Simulation summary

crystal  space group  method  result
Mg8Pd2Sn  C2/m  r²SCAN  formation energy relative to the convex hull 78 meV atom⁻¹; E_coh per atom 2.58 eV/atom; DOS at EF 0.32 per eV per atom; bare Sommerfeld coefficient 8.2 mJ/(mol K²); theoretical density 3.73 g/cm^3; energy of formation including the spin-orbit interaction -0.295 eV/atom
tetragonal iridium chromium silicide (Ir2CrSi)  I4/mmm  r²SCAN  formation energy relative to the convex hull 47 meV atom⁻¹; E_coh per atom 6.09 eV/atom; DOS at EF 0.27 per eV per atom; bare Sommerfeld coefficient 2.52 mJ/(mol K²); theoretical density 14.53 g/cm^3; energy of formation including the spin-orbit interaction -0.469 eV/atom
orthorhombic silver magnesium telluride (AgMgTe2)  Amm2  r2SCAN+rVV10  formation energy relative to the convex hull 107 meV atom⁻¹; E_coh per atom 2.95 eV/atom; DOS at EF 0.39 per eV per atom; bare Sommerfeld coefficient 3.68 mJ/(mol K²); theoretical density 6.10 g/cm^3; energy of formation including the spin-orbit interaction -0.449 eV/atom
triclinic intermetallic Ir2Ga13  P-1  r²SCAN  formation energy relative to the convex hull 92 meV atom⁻¹; E_coh per atom 3.55 eV/atom; DOS at EF 0.22 per eV per atom; bare Sommerfeld coefficient 8.0 mJ/(mol K²); theoretical density 8.16 g/cm^3; energy of formation including the spin-orbit interaction -0.138 eV/atom
rhombohedral intermetallic La3TiAl8  R3m  r²SCAN  formation energy relative to the convex hull 102 meV atom⁻¹; E_coh per atom 4.19 eV/atom; DOS at EF 0.49 per eV per atom; bare Sommerfeld coefficient 13.9 mJ/(mol K²); theoretical density 4.47 g/cm^3
tetragonal intermetallic PdPtZn6  P4/mmm  r²SCAN  formation energy relative to the convex hull 32 meV atom⁻¹; E_coh per atom 2.70 eV/atom; DOS at EF 0.27 per eV per atom; bare Sommerfeld coefficient 5.04 mJ/(mol K²); theoretical density 10.34 g/cm^3; energy of formation including the spin-orbit interaction -0.366 eV/atom
tetragonal hafnium tungsten ruthenium boride (Hf2WRu5B2)  P4/mbm  r²SCAN  formation energy relative to the convex hull 0.0 meV atom⁻¹; E_coh per atom 7.10 eV/atom; DOS at EF 0.18 per eV per atom; bare Sommerfeld coefficient 4.1 mJ/(mol K²); theoretical density 13.14 g/cm^3; energy of formation including the spin-orbit interaction -0.649 eV/atom
Nb2W3Mo  Cmmm  r²SCAN  formation energy relative to the convex hull 35 meV atom⁻¹; E_coh per atom 7.12 eV/atom; DOS at EF 0.44 per eV per atom; bare Sommerfeld coefficient 6.18 mJ/(mol K²); theoretical density 14.02 g/cm^3; energy of formation including the spin-orbit interaction -0.040 eV/atom
monoclinic intermetallic Ba2IrAu  P21/m  r²SCAN  formation energy relative to the convex hull 37 meV atom⁻¹; E_coh per atom 4.17 eV/atom; DOS at EF 0.72 per eV per atom; bare Sommerfeld coefficient 6.76 mJ/(mol K²); theoretical density 8.46 g/cm^3; energy of formation including the spin-orbit interaction -0.506 eV/atom
CoNi15Ge4  P4/mmm  r²SCAN  formation energy relative to the convex hull 13 meV atom⁻¹; E_coh per atom 4.69 eV/atom; DOS at EF 0.54 per eV per atom; bare Sommerfeld coefficient 25.4 mJ/(mol K²); theoretical density 9.32 g/cm^3
TiNbAs2  P-3m1  r²SCAN  formation energy relative to the convex hull 83 meV atom⁻¹; E_coh per atom 5.06 eV/atom; DOS at EF 0.46 per eV per atom; bare Sommerfeld coefficient 4.32 mJ/(mol K²); theoretical density 6.79 g/cm^3
ScCr6Ge6  Amm2  r²SCAN  formation energy relative to the convex hull 0.0 meV atom⁻¹; E_coh per atom 3.88 eV/atom; DOS at EF 0.28 per eV per atom; bare Sommerfeld coefficient 8.7 mJ/(mol K²); theoretical density 6.66 g/cm^3